{"formula": "PbBe2(PO4)2", "sg": "P21/c", "xc": "r2SCAN+rVV10", "lowest zone-centre optical mode frequency [cm-1]": 53, "wavenumber of the highest vibrational mode at the Brillouin zone center with TO–LO splitting [cm-1]": 1220}
{"formula": "rhombohedral lithium tetrasilicate", "sg": "R3", "xc": "r2SCAN+rVV10", "lowest zone-centre optical mode frequency [cm-1]": 98, "wavenumber of the highest vibrational mode at the Brillouin zone center with TO–LO splitting [cm-1]": 1201}
{"formula": "orthorhombic Ba1 Ni1 O2", "sg": "Cmcm", "xc": "r2SCAN+rVV10", "lowest zone-centre optical mode frequency [cm-1]": 49, "wavenumber of the highest vibrational mode at the Brillouin zone center with TO–LO splitting [cm-1]": 613, "mean polar phonon frequency [cm-1]": 58}
{"formula": "rhombohedral Ag1 Cl3 Sn1", "sg": "R3c", "xc": "r2SCAN+rVV10", "lowest zone-centre optical mode frequency [cm-1]": 36, "wavenumber of the highest vibrational mode at the Brillouin zone center with TO–LO splitting [cm-1]": 247, "mean polar phonon frequency [cm-1]": 89}